First-principles data

formula	space group	case	functional	result
CoPt<sub>7</sub>	I4/mmm	+0.8% biaxial strain parallel to (001)	r2SCAN	density of states N(E) averaged over approximately E<sub>F</sub> ± 0.2 eV 1.012 states/eV per atom; DOS spin polarization near E<sub>F</sub> -8.40 %; largest atomic spin magnetic moment 2.259 Bohr magnetons
TaWN<sub>2</sub>	P-6m2	-3.6% biaxial strain parallel to (0001)	PBEsol	density of states N(E) averaged over approximately E<sub>F</sub> ± 0.2 eV 0.361 states/eV per atom; mean magnitude of the group velocity on the Fermi surface 6.370 10⁵ m/s; E(ε) − E(0) 70.85 meV/atom; mean in-plane stress (negative in compression) -32.31 GPa